Calculations on anti-CdI2-type dititanium monoxide (uniaxially strained by -1% along [1-100]) with GFN1-xTB (tight binding) (remark: without LO-TO splitting) yield a top zone-centre optical mode of 344 cm-1.
With r²SCAN, we obtain for BOYS (space group R-3) (remark: without LO-TO splitting) a top zone-centre optical mode of 1318 cm-1.
Calculations on YNi3Cu2 (space group P6/mmm) (-0.75% biaxial strain in the (0001) plane) with MACE-MPA-0 (machine-learned potential) (remark: without LO-TO splitting) yield a top zone-centre optical mode of 277 cm-1.
With r²SCAN, we obtain for Ag(O2)F (space group C2221) (remark: without LO-TO splitting) a top zone-centre optical mode of 1414 cm-1.
Calculations on UCu2Ba2S5 (space group C2/m) with r²SCAN (remark: without LO-TO splitting) yield a top zone-centre optical mode of 337 cm-1.
With PET-OMAD-S (machine-learned potential), we obtain for ScAgTe2 (space group P-421m) (remark: without LO-TO splitting) a top zone-centre optical mode of 205 cm-1.
With r²SCAN, we obtain for LuCdPO (space group R-3m) (on the lattice of LuZnPO) (remark: without LO-TO splitting) a top zone-centre optical mode of 531 cm-1.
With GGA-PBEsol, we obtain for TlAuSc2 (space group P4/mmm) (remark: without LO-TO splitting) a top zone-centre optical mode of 225 cm-1.